Formula; Symmetry; Theory; Result
CeIrGe3; I4mm; r²SCAN; "bare plasma frequency ωpl 2.79 eV; rms band velocity at the Fermi level 4.51 ×10⁵ m/s; resistivity–mean free path product (ρλ) 29.8 ×10⁻¹⁶ Ω m²; lowest free-carrier plasma energy 2.56 eV; ħω_p (max) 3.20 eV; figure of merit ρλ along the optimal transport axis 22.9 ×10⁻¹⁶ Ω m²"
LiGd₂Ru; #225; r²SCAN; "bare plasma frequency ωpl 3.82 eV; rms band velocity at the Fermi level 5.07 ×10⁵ m/s; resistivity–mean free path product (ρλ) 18.0 ×10⁻¹⁶ Ω m²; spin polarization of the current 62 %"
Sc2Ru2Ga; P4/mbm; r²SCAN; "bare plasma frequency ωpl 3.15 eV; rms band velocity at the Fermi level 4.23 ×10⁵ m/s; resistivity–mean free path product (ρλ) 22.2 ×10⁻¹⁶ Ω m²; lowest free-carrier plasma energy 2.27 eV; ħω_p (max) 4.41 eV; figure of merit ρλ along the optimal transport axis 11.7 ×10⁻¹⁶ Ω m²"
MoP₂; #36; r²SCAN; "bare plasma frequency ωpl 2.11 eV; rms band velocity at the Fermi level 3.84 ×10⁵ m/s; resistivity–mean free path product (ρλ) 48.3 ×10⁻¹⁶ Ω m²; lowest free-carrier plasma energy 1.83 eV; ħω_p (max) 2.39 eV; figure of merit ρλ along the optimal transport axis 34.9 ×10⁻¹⁶ Ω m²"
CaHf₂Pt₂; #139; r²SCAN; "bare plasma frequency ωpl 2.90 eV; rms band velocity at the Fermi level 4.43 ×10⁵ m/s; resistivity–mean free path product (ρλ) 27.6 ×10⁻¹⁶ Ω m²; lowest free-carrier plasma energy 2.64 eV; ħω_p (max) 3.36 eV; figure of merit ρλ along the optimal transport axis 20.2 ×10⁻¹⁶ Ω m²"
Sr₂ZnAl₇; #115; r²SCAN; "bare plasma frequency ωpl 4.04 eV; rms band velocity at the Fermi level 7.82 ×10⁵ m/s; resistivity–mean free path product (ρλ) 25.2 ×10⁻¹⁶ Ω m²; lowest free-carrier plasma energy 1.85 eV; ħω_p (max) 4.77 eV; figure of merit ρλ along the optimal transport axis 18.5 ×10⁻¹⁶ Ω m²"
Ba₆Pt₂Au; #162; r²SCAN+rVV10; "bare plasma frequency ωpl 2.66 eV; rms band velocity at the Fermi level 4.36 ×10⁵ m/s; resistivity–mean free path product (ρλ) 32.1 ×10⁻¹⁶ Ω m²; lowest free-carrier plasma energy 2.53 eV; ħω_p (max) 2.91 eV; figure of merit ρλ along the optimal transport axis 25.9 ×10⁻¹⁶ Ω m²"
Ti₅Mn₄Ir; #123; r²SCAN; "bare plasma frequency ωpl 3.41 eV; rms band velocity at the Fermi level 3.01 ×10⁵ m/s; resistivity–mean free path product (ρλ) 14.4 ×10⁻¹⁶ Ω m²; lowest free-carrier plasma energy 1.73 eV; ħω_p (max) 4.00 eV; figure of merit ρλ along the optimal transport axis 10.5 ×10⁻¹⁶ Ω m²"
ScPd₂Cu₂; #12; r²SCAN; "bare plasma frequency ωpl 5.04 eV; rms band velocity at the Fermi level 5.54 ×10⁵ m/s; resistivity–mean free path product (ρλ) 11.1 ×10⁻¹⁶ Ω m²; lowest free-carrier plasma energy 4.69 eV; ħω_p (max) 5.26 eV; figure of merit ρλ along the optimal transport axis 9.88 ×10⁻¹⁶ Ω m²"
LaRhIr₂; #166; r²SCAN; "bare plasma frequency ωpl 3.22 eV; rms band velocity at the Fermi level 2.74 ×10⁵ m/s; resistivity–mean free path product (ρλ) 13.9 ×10⁻¹⁶ Ω m²; lowest free-carrier plasma energy 2.99 eV; ħω_p (max) 3.33 eV; figure of merit ρλ along the optimal transport axis 13.2 ×10⁻¹⁶ Ω m²"
VAgGa; #129; r²SCAN; "bare plasma frequency ωpl 3.53 eV; rms band velocity at the Fermi level 3.94 ×10⁵ m/s; resistivity–mean free path product (ρλ) 18.8 ×10⁻¹⁶ Ω m²; lowest free-carrier plasma energy 0.55 eV; ħω_p (max) 4.31 eV; figure of merit ρλ along the optimal transport axis 12.7 ×10⁻¹⁶ Ω m²"
Sc₄AlN₃; #194; r²SCAN; "bare plasma frequency ωpl 3.72 eV; rms band velocity at the Fermi level 5.32 ×10⁵ m/s; resistivity–mean free path product (ρλ) 19.6 ×10⁻¹⁶ Ω m²; lowest free-carrier plasma energy 1.08 eV; ħω_p (max) 4.50 eV; figure of merit ρλ along the optimal transport axis 13.6 ×10⁻¹⁶ Ω m²"
BaSrPt₂Ga₄; #38; r²SCAN; "bare plasma frequency ωpl 3.84 eV; rms band velocity at the Fermi level 5.25 ×10⁵ m/s; resistivity–mean free path product (ρλ) 18.7 ×10⁻¹⁶ Ω m²; lowest free-carrier plasma energy 3.36 eV; ħω_p (max) 4.33 eV; figure of merit ρλ along the optimal transport axis 14.7 ×10⁻¹⁶ Ω m²"
Hf6Sn2As; P-62m; r²SCAN; "bare plasma frequency ωpl 2.39 eV; rms band velocity at the Fermi level 4.01 ×10⁵ m/s; resistivity–mean free path product (ρλ) 36.6 ×10⁻¹⁶ Ω m²; lowest free-carrier plasma energy 1.49 eV; ħω_p (max) 3.55 eV; figure of merit ρλ along the optimal transport axis 17.1 ×10⁻¹⁶ Ω m²"
CoTi₂S₄; #12; r²SCAN; "bare plasma frequency ωpl 2.13 eV; rms band velocity at the Fermi level 2.79 ×10⁵ m/s; resistivity–mean free path product (ρλ) 31.5 ×10⁻¹⁶ Ω m²; lowest free-carrier plasma energy 1.23 eV; ħω_p (max) 2.62 eV; figure of merit ρλ along the optimal transport axis 21.8 ×10⁻¹⁶ Ω m²"
Ni₂RhInB; #123; r²SCAN; "bare plasma frequency ωpl 4.13 eV; rms band velocity at the Fermi level 3.59 ×10⁵ m/s; resistivity–mean free path product (ρλ) 11.7 ×10⁻¹⁶ Ω m²; lowest free-carrier plasma energy 3.69 eV; ħω_p (max) 4.33 eV; figure of merit ρλ along the optimal transport axis 10.9 ×10⁻¹⁶ Ω m²"